Computed values

NH$_4$I in Imm2 was studied in mBEEF, where its unit cell volume equals 197.5 Å³, its number of formula units Z equals 2 and its volume per atom equals 16.46 Å³. Hg$_2$Zn$_2$SSe$_3$ in R3m was studied in HISS+SOC, where its volume of the unit cell (hexagonal axes) equals 593.2 Å³, its number of atoms in the cell equals 24 and its volume per atom equals 24.72 Å³. MoW$_2$N$_3$ in I4/mmm was studied in r²SCAN, where its volume of the unit cell equals 123.3 Å³ and its number of atoms in the cell equals 12. Within r²SCAN, BaCO$_3$ (barium carbonate) in R3m is found to have a cell volume V (hexagonal axes) of 223.9 Å³, a number of formula units Z of 3 and a volume per atom of 14.92 Å³. Within r²SCAN+rVV10, Mg$_2$B$_2$O$_5$ (magnesium pyroborate) in P$\bar{1}$ is found to have a volume of the unit cell (Z = 2) of 169.2 Å³. Within PBE0, LaAuSb$_2$ in P4/nmm is found to have a cell volume V of 209.0 Å³ and a number of atoms in the cell of 8. Within LAK, C40 CrSi2 in P6222 is found to have a volume of the unit cell (Z = 3) of 105.5 Å³ and a volume per atom of 11.72 Å³. Ni$_2$Pd$_4$Co$_3$In$_3$ in P3m1 was studied in r²SCAN, where its cell volume V equals 177.2 Å³, its number of formula units Z equals 1 and its volume per atom equals 14.77 Å³. RbPdInF$_6$ in C2 was studied in r²SCAN, where its unit-cell volume equals 342.5 Å³ and its number of formula units Z equals 2. Within r²SCAN+U+rVV10, Tl2Mn3Br8 in R-3m is found to have a volume of the conventional unit cell (hexagonal axes, Z = 3) of 1232 Å³. Within PET-OMAD-S (machine-learned potential), LaCuOTe in P4/nmm is found to have a volume of the unit cell (Z = 2) of 156.8 Å³ and a volume per atom of 19.60 Å³. In$_4$AlAsSb$_4$ in R3m was studied in GGA-PBEsol, where its unit cell volume (hexagonal axes) equals 964.9 Å³ and its number of formula units Z equals 3.